First-principles data

Nb3AsTe3 (space group P63/m)
functional: r²SCAN
isochoric heat capacity (50 K): 53.2 J/(mol K)
isochoric heat capacity (100 K): 115.5 J/(mol K)
isochoric heat capacity (200 K): 155.4 J/(mol K)
isochoric heat capacity (298 K): 165.2 J/(mol K)
isochoric heat capacity (600 K): 172.2 J/(mol K)
isochoric heat capacity (1000 K): 173.6 J/(mol K)

CaSe2O5 (space group Pbcn)
functional: r²SCAN
isochoric heat capacity (50 K): 39.2 J/(mol K)
isochoric heat capacity (100 K): 79.2 J/(mol K)
isochoric heat capacity (200 K): 128.0 J/(mol K)
isochoric heat capacity (298 K): 153.6 J/(mol K)
isochoric heat capacity (600 K): 184.0 J/(mol K)
isochoric heat capacity (1000 K): 193.6 J/(mol K)

CuMo2SbO8 (space group C2/c)
functional: r²SCAN
isochoric heat capacity (50 K): 41 J/(mol K)
isochoric heat capacity (100 K): 104 J/(mol K)
isochoric heat capacity (200 K): 187 J/(mol K)
isochoric heat capacity (298 K): 229 J/(mol K)
isochoric heat capacity (600 K): 276 J/(mol K)
isochoric heat capacity (1000 K): 290 J/(mol K)

InTa7O19 (space group P-6c2)
functional: r²SCAN
isochoric heat capacity (50 K): 89 J/(mol K)
isochoric heat capacity (100 K): 221 J/(mol K)
isochoric heat capacity (200 K): 405 J/(mol K)
isochoric heat capacity (298 K): 505 J/(mol K)
isochoric heat capacity (600 K): 618 J/(mol K)
isochoric heat capacity (1000 K): 651 J/(mol K)

Y3C (space group Immm)
functional: r²SCAN+rVV10
isochoric heat capacity (50 K): 29.2 J/(mol K)
isochoric heat capacity (100 K): 60.0 J/(mol K)
isochoric heat capacity (200 K): 84.0 J/(mol K)
isochoric heat capacity (298 K): 91.6 J/(mol K)
isochoric heat capacity (600 K): 97.6 J/(mol K)
isochoric heat capacity (1000 K): 98.8 J/(mol K)

SrTb2O4 (space group Pnma)
functional: r²SCAN
isochoric heat capacity (50 K): 30.8 J/(mol K)
isochoric heat capacity (100 K): 72.8 J/(mol K)
isochoric heat capacity (200 K): 125.3 J/(mol K)
isochoric heat capacity (298 K): 147.7 J/(mol K)
isochoric heat capacity (600 K): 166.6 J/(mol K)
isochoric heat capacity (1000 K): 171.5 J/(mol K)

DyNiP (space group P6_3/mmc)
functional: r²SCAN
isochoric heat capacity (50 K): 19.5 J/(mol K)
isochoric heat capacity (100 K): 43.2 J/(mol K)
isochoric heat capacity (200 K): 62.4 J/(mol K)
isochoric heat capacity (298 K): 68.7 J/(mol K)
isochoric heat capacity (600 K): 73.2 J/(mol K)
isochoric heat capacity (1000 K): 74.1 J/(mol K)

In2Se5 (space group Cc)
functional: r²SCAN+rVV10
isochoric heat capacity (50 K): 76.3 J/(mol K)
isochoric heat capacity (100 K): 127.4 J/(mol K)
isochoric heat capacity (200 K): 159.6 J/(mol K)
isochoric heat capacity (298 K): 167.3 J/(mol K)
isochoric heat capacity (600 K): 172.9 J/(mol K)
isochoric heat capacity (1000 K): 173.6 J/(mol K)

YRh2Ge2 (space group I4/mmm)
functional: r²SCAN
isochoric heat capacity (50 K): 33.5 J/(mol K)
isochoric heat capacity (100 K): 78.0 J/(mol K)
isochoric heat capacity (200 K): 109.0 J/(mol K)
isochoric heat capacity (298 K): 117.0 J/(mol K)
isochoric heat capacity (600 K): 123.0 J/(mol K)
isochoric heat capacity (1000 K): 124.0 J/(mol K)

SrMg14FeO16 (space group Pmmm)
functional: r²SCAN+U
isochoric heat capacity (50 K): 35 J/(mol K)
isochoric heat capacity (100 K): 186 J/(mol K)
isochoric heat capacity (200 K): 477 J/(mol K)
isochoric heat capacity (298 K): 614 J/(mol K)
isochoric heat capacity (600 K): 746 J/(mol K)
isochoric heat capacity (1000 K): 778 J/(mol K)

ZnCrRhO4 (space group Imma)
functional: r²SCAN+U
isochoric heat capacity (50 K): 11.9 J/(mol K)
isochoric heat capacity (100 K): 41.3 J/(mol K)
isochoric heat capacity (200 K): 95.2 J/(mol K)
isochoric heat capacity (298 K): 127.4 J/(mol K)
isochoric heat capacity (600 K): 160.3 J/(mol K)
isochoric heat capacity (1000 K): 169.4 J/(mol K)

Lu2(CN2)3 (space group R-3c)
functional: r²SCAN
isochoric heat capacity (50 K): 37 J/(mol K)
isochoric heat capacity (100 K): 87 J/(mol K)
isochoric heat capacity (200 K): 147 J/(mol K)
isochoric heat capacity (298 K): 179 J/(mol K)
isochoric heat capacity (600 K): 226 J/(mol K)
isochoric heat capacity (1000 K): 250 J/(mol K)

kyanite (Al2SiO5)
functional: r²SCAN
isochoric heat capacity (50 K): 3.2 J/(mol K)
isochoric heat capacity (100 K): 24.0 J/(mol K)
isochoric heat capacity (200 K): 80.8 J/(mol K)
isochoric heat capacity (298 K): 120.8 J/(mol K)
isochoric heat capacity (600 K): 172.0 J/(mol K)
isochoric heat capacity (1000 K): 188.8 J/(mol K)
lab value: heat capacity 121.71 J/(mol K) (kyanite, 298 K)

LaAu2Si2 (space group I4/mmm)
functional: r²SCAN
isochoric heat capacity (50 K): 52.0 J/(mol K)
isochoric heat capacity (100 K): 83.5 J/(mol K)
isochoric heat capacity (200 K): 109.0 J/(mol K)
isochoric heat capacity (298 K): 117.0 J/(mol K)
isochoric heat capacity (600 K): 122.5 J/(mol K)
isochoric heat capacity (1000 K): 124.0 J/(mol K)

NH4(HF)4F (space group I4_1/a)
functional: r²SCAN+rVV10
isochoric heat capacity (50 K): 50 J/(mol K)
isochoric heat capacity (100 K): 97 J/(mol K)
isochoric heat capacity (200 K): 146 J/(mol K)
isochoric heat capacity (298 K): 176 J/(mol K)
isochoric heat capacity (600 K): 231 J/(mol K)
isochoric heat capacity (1000 K): 272 J/(mol K)

Ti2Sn3O10 (space group Cmm2)
functional: r²SCAN
isochoric heat capacity (50 K): 30 J/(mol K)
isochoric heat capacity (100 K): 99 J/(mol K)
isochoric heat capacity (200 K): 213 J/(mol K)
isochoric heat capacity (298 K): 278 J/(mol K)
isochoric heat capacity (600 K): 344 J/(mol K)
isochoric heat capacity (1000 K): 363 J/(mol K)